First-principles data

At the r2SCAN meta-GGA level, NbNS (P2$_1$/c, #14) shows a volume of the conventional unit cell (Z = 4) of 167.9 Å³.